Computed values

Compound, Symmetry, Functional, Static permittivity
GaAl₂B₂N₅, Cm, PBEsol, 10.8
Ba₂ZnTe₂F₂, P4̄m2, r2SCAN and r2SCAN+rVV10, 11.6